| compound | space group | method | result |
|---|---|---|---|
| lead hafnium oxide (Pb2HfO6) | P42/mnm, no. 136 | r2SCAN+rVV10 | unit cell volume 241.9 Å³; number of atoms in the cell 18; volume per atom 13.44 Å³ |
| SiGe5 | P63mc | r2SCAN | unit cell volume 267.5 Å³; number of formula units Z 2 |
| La3N2I3 | Cmcm, no. 63 | r2SCAN+rVV10 | unit cell volume (Z = 4) 935.0 Å³ |
| RhSiSb | P4/nmm, no. 129 | r2SCAN+rVV10 | unit cell volume (6 atoms) 105.2 Å³ |
| lanthanum orthotantalate | I41/amd, no. 141 | vdW-DF-cx | unit cell volume (24 atoms) 396.8 Å³ |
| platinum palladium germanide (PtPdGe4) | P4/mmm, no. 123 | PET-OMAD-S (machine-learned potential) | unit cell volume 107.4 Å³; number of atoms in the cell 6 |
| cadmium zinc oxide (Cd3ZnO4) | C2/m, no. 12 | r2SCAN+D4 | unit cell volume 193.2 Å³; number of atoms in the cell 16 |
| BaHSI | P63mc, no. 186 | PET-OMAD-S (machine-learned potential) | unit cell volume 260.3 Å³; number of formula units Z 2 |
| beryllium mercury telluride (BeHg3Te4) | I-42m, no. 121 | PET-OMAD-S (machine-learned potential) | unit cell volume 493.5 Å³; number of formula units Z 2 |
| rubidium copper zirconium selenide (RbCuZrSe3) | Cmcm, no. 63 | BEEF-vdW | unit cell volume (24 atoms) 638.2 Å³ |
| intermetallic Pd2Cu2Zn | I4/mmm, no. 139 | LDA | unit cell volume (Z = 2) 124.4 Å³; volume per atom 12.44 Å³ |
| C22H24Cl4Cu2N6S2 | P-1, no. 2 | r2SCAN+rVV10 | unit cell volume 658.8 Å³; number of formula units Z 1 |
| intermetallic AlCu | P-6m2, no. 187 | PET-OMat-S (machine-learned potential) | unit cell volume 27.07 Å³; number of atoms in the cell 2 |
| LaLuCu2O2Te2 | P4mm, no. 99 | HSE06 | unit cell volume (8 atoms) 155.1 Å³ |
| C6H12N2O4 | P21, no. 4 | r2SCAN+rVV10 | unit cell volume 390.2 Å³; number of formula units Z 2 |
| InMoO3 | Pc | r2SCAN | unit cell volume (Z = 16) 1116 Å³ |
| GeSi3C3Sn | Cm, no. 8 | SevenNet-0 (machine-learned potential) | unit cell volume (16 atoms) 220.2 Å³ |
| intermetallic MoPt4 | I4/mmm, no. 139 | PBEsol+D3(BJ)-ATM | unit cell volume 146.8 Å³; number of atoms in the cell 10; volume per atom 14.68 Å³ |
| LaRhF7 | P21/c | r2SCAN | unit cell volume 563.8 Å³; number of atoms in the cell 36 |
| intermetallic Hf2FeNi6 | C2/m, no. 12 | PBEsol | unit cell volume 222.5 Å³; number of atoms in the cell 18; volume per atom 12.36 Å³ |
| zinc metasilicate | Cmme, no. 67 | HSE06 | unit cell volume 560.8 Å³; number of formula units Z 8 |
| magnesium chromium rhodium boride (Mg2CrRh5B2) | P4/mbm, no. 127 | r2SCAN | unit cell volume (Z = 2) 256.0 Å³ |
| Na3LiInVO6 | P1, no. 1 | PBEsol | unit cell volume (12 atoms) 174.0 Å³ |
| tantalum tin sulfide (TaSn2S6) | R-3, no. 148 | rVV10 | unit cell volume (hexagonal axes) 628.7 Å³; number of formula units Z 3 |